Simulation summary

PdAsSe in No. 29 / r²SCAN / magnetic moment 0.00 μB per formula unit
AgMnF3 in Pm-3m / HSE06 (remark: other calculations of this phase find no net moment) / total magnetic moment 5.00 μB/formula unit
AgMnSe₂ in No. 160 / OFR2 / magnetic moment 4.0 μB/formula unit
BaLaScRuSiO₃ in No. 129 / r²SCAN / total spin moment per formula unit 0.00 μB
LiMgSb in No. 131 / r²SCAN / total magnetic moment 0.00 μB/formula unit
SmRh₃C in No. 221 / r²SCAN (remark: 4f moments left out) / net moment 0.00 μB/formula unit
Sc₂SbSe in No. 166 / PBEsol / total spin moment 0.00 μB per formula unit
MnCu₂Zn in No. 123 / r²SCAN / total magnetic moment 0.00 μB/formula unit
hexagonal vanadium disilicide / r²SCAN+rVV10 (remark: the magnetic order is undecided) / total magnetic moment per formula unit 0.19 μB
SrCuN in No. 62 / r²SCAN / magnetic moment 0.00 μB per formula unit
ditungsten boride in No. 136 / r²SCAN / total magnetic moment 0.00 μB per formula unit
Zn3FeS4 in I-42m / HISS (remark: another spin order may be lower) / total spin moment 4.0 μB/formula unit